Simulation summary

## monoclinic InAsTe$_3$ [No. 11]
r2SCAN+rVV10 results
exfoliation energy normalised by in-plane area: 20.1 meV/Å^2
exfoliation energy without dispersion correction: 5.36 meV/Å^2

## triclinic C$_6$H$_{18}$FeHgN$_4$Sb$_2$Se$_5$ [No. 2]
r2SCAN+rVV10 results
exfoliation energy normalised by in-plane area: 19.4 meV/Å^2
exfoliation energy E$_{exf}$: 21 meV/atom
ionisation energy of the monolayer: 3.36 eV

## rhombohedral zinc triflate [No. 148]
r2SCAN+rVV10 results
exfoliation energy normalised by in-plane area: 10.6 meV/Å^2
exfoliation energy E$_{exf}$: 13 meV/atom
ionisation energy of the monolayer: 7.94 eV
electron affinity E$_{EA}$ of the free-standing monolayer: 1.25 eV

## triclinic BaAg$_2$MnBr$_8$ [No. 2]
r2SCAN+U+rVV10 results
exfoliation energy normalised by in-plane area: 14.3 meV/Å^2
exfoliation energy E$_{exf}$: 73 meV/atom
ionisation energy of the monolayer: 6.86 eV
electron affinity E$_{EA}$ of the free-standing monolayer: 6.37 eV

## β-vanadium pentoxide
r2SCAN+D4 results
exfoliation energy normalised by in-plane area: 20.2 meV/Å^2
exfoliation energy without dispersion correction: 6.9 meV/Å^2

## monoclinic Al$_2$SeS$_2$ [No. 12]
r2SCAN+rVV10 results
exfoliation energy normalised by in-plane area: 15.6 meV/Å^2
exfoliation energy E$_{exf}$: 34 meV/atom
ionisation energy of the monolayer: 6.19 eV
electron affinity E$_{EA}$ of the free-standing monolayer: 3.59 eV

## AuAsSe [Pca21]
r2SCAN+rVV10 results
exfoliation energy normalised by in-plane area: 26.5 meV/Å^2
exfoliation energy E$_{exf}$: 153 meV/atom
ionisation energy of the monolayer: 5.37 eV

## triclinic KNbH$_2$Cl$_8$ [No. 2]
r2SCAN+rVV10 results
exfoliation energy normalised by in-plane area: 10.7 meV/Å^2
exfoliation energy E$_{exf}$: 39 meV/atom
ionisation energy of the monolayer: 8.23 eV
electron affinity E$_{EA}$ of the free-standing monolayer: 5.52 eV

## rhombohedral CdGa$_2$I$_6$ [No. 146]
r2SCAN+rVV10 results
exfoliation energy normalised by in-plane area: 12.4 meV/Å^2
exfoliation energy E$_{exf}$: 62 meV/atom
ionisation energy of the monolayer: 6.25 eV

## Ba2RhSn [R3m]
r2SCAN+rVV10 results
exfoliation energy normalised by in-plane area: 28.4 meV/Å^2
exfoliation energy E$_{exf}$: 132 meV/atom
N(E$_F$) of the monolayer: 0.71 per eV per atom
monolayer work function: 2.47 eV
net moment μ$_{net}$ of the free-standing layer: 0.47 μB per formula unit

## rhombohedral BaRh [No. 166]
r2SCAN+rVV10 results
exfoliation energy normalised by in-plane area: 28.5 meV/Å^2
exfoliation energy E$_{exf}$: 119 meV/atom
N(E$_F$) of the monolayer: 1.03 per eV per atom
monolayer work function: 2.29 eV
net moment μ$_{net}$ of the free-standing layer: 0.33 μB per formula unit

## orthorhombic titanium(III) oxychloride [No. 59]
r2SCAN+U+rVV10 results
exfoliation energy normalised by in-plane area: 14.2 meV/Å^2
exfoliation energy E$_{exf}$: 31 meV/atom
ionisation energy of the monolayer: 6.15 eV
electron affinity E$_{EA}$ of the free-standing monolayer: 4.74 eV

## monoclinic Ba$_6$Pd$_2$Cu [No. 12]
r2SCAN+rVV10 results
exfoliation energy normalised by in-plane area: 32.4 meV/Å^2
exfoliation energy E$_{exf}$: 199 meV/atom
N(E$_F$) of the monolayer: 0.87 per eV per atom
monolayer work function: 2.52 eV
net moment μ$_{net}$ of the free-standing layer: 0.80 μB per formula unit

## trigonal Mg$_3$Si$_2$O$_5$(OH)$_4$ [No. 157]
r2SCAN+rVV10 results
exfoliation energy normalised by in-plane area: 36.6 meV/Å^2
exfoliation energy E$_{exf}$: 49 meV/atom
E$_{exf}$ (unrelaxed layer): 49.2 meV/Å^2
vacuum level shift ΔE$_{vac}$ across the layer: 3.76 eV
layer thickness between outermost atomic planes: 5.25 Å

## trigonal Nb$_3$SeCl$_7$ [No. 156]
r2SCAN+rVV10 results
exfoliation energy normalised by in-plane area: 14.5 meV/Å^2
exfoliation energy E$_{exf}$: 53 meV/atom
vacuum level shift ΔE$_{vac}$ across the layer: 0.60 eV
layer thickness between outermost atomic planes: 3.49 Å
layer strain upon isolation from the bulk: 0.0 %

## monoclinic NiPt$_3$Te$_8$ [No. 12]
r2SCAN+rVV10 results
exfoliation energy normalised by in-plane area: 30.0 meV/Å^2
exfoliation energy E$_{exf}$: 139 meV/atom
ionisation energy of the monolayer: 4.76 eV